Simulation summary

Silicon substituting for hafnium paired with tantalum substituting for hafnium in m-hafnium dioxide was studied in HSE06 (remark: some electrons of Si_Hf–Ta_Hf(-3) may be the host's own), where its net spin moment (charge -3) equals 2 μB.
Within HSE06, C on O's site next to Zn on Ga's site in β-Ga2O3 (C2/m) (remark: the host may rearrange around C_O–Zn_Ga(+5); C_O–Zn_Ga(+5) may not be converged) is found to have a net spin moment (charge +5) of 0 μB.